BiMnSe2I (#12) was studied in r²SCAN+rVV10, where its shear modulus μ equals 23.0 GPa, its E equals 57.6 GPa, its negative ratio of transverse to axial strain equals 0.25, its volumetric mass density equals 6.66 g/cm3, its bulk modulus of elasticity equals 38.2 GPa and its universal anisotropy index A^U equals 0.50. Within r²SCAN, Cu2ZnSiTeSe3 (#8) is found to have a shear modulus μ of 30 GPa and an E of 79 GPa. LuVO3 perovskite was studied in r²SCAN, where its shear modulus μ equals 95 GPa and its E equals 246 GPa. beta-BiI (C2/m) was studied in r²SCAN+rVV10, where its shear modulus μ equals 7.6 GPa, its E equals 19.8 GPa, its negative ratio of transverse to axial strain equals 0.30, its volumetric mass density equals 6.89 g/cm3, its bulk modulus of elasticity equals 15.6 GPa and its universal anisotropy index A^U equals 3.5. Within r²SCAN, Ir4ZnB3 (Pmmm) is found to have a shear modulus μ of 92.2 GPa, an E of 249 GPa, a negative ratio of transverse to axial strain of 0.35, a volumetric mass density of 15.7 g/cm3, a bulk modulus of elasticity of 271 GPa and a universal anisotropy index A^U of 1.6. KPrGeSe4 (P21) was studied in r²SCAN+rVV10, where its shear modulus μ equals 14.1 GPa, its E equals 35.4 GPa, its negative ratio of transverse to axial strain equals 0.26, its volumetric mass density equals 4.62 g/cm3, its bulk modulus of elasticity equals 23.5 GPa and its universal anisotropy index A^U equals 0.70. Within r²SCAN, BeSc2Se4 (#62) is found to have a shear modulus μ of 35 GPa and an E of 90 GPa. Within r²SCAN, SrAgIn6 (#123) is found to have a shear modulus μ of 13.5 GPa, an E of 36.9 GPa, a negative ratio of transverse to axial strain of 0.37, a volumetric mass density of 6.75 g/cm3 and a bulk modulus of elasticity of 45.5 GPa. Within r²SCAN, Zr2VPd4As4 (#6) is found to have a shear modulus μ of 54.6 GPa, an E of 144 GPa, a negative ratio of transverse to axial strain of 0.32, a volumetric mass density of 8.26 g/cm3, a bulk modulus of elasticity of 129 GPa and a universal anisotropy index A^U of 0.18. Within r²SCAN+U, Cu3Ta2O8 (#2) is found to have a shear modulus μ of 59 GPa and an E of 153 GPa. Within r²SCAN+rVV10, C10H5F3N4S (#2) is found to have a shear modulus μ of 7.1 GPa, an E of 18.3 GPa, a negative ratio of transverse to axial strain of 0.29, a volumetric mass density of 1.83 g/cm3, a bulk modulus of elasticity of 13.4 GPa and a universal anisotropy index A^U of 7.6. NaSrNi2Ti8N12 (#12) was studied in r²SCAN, where its shear modulus μ equals 84 GPa and its E equals 222 GPa.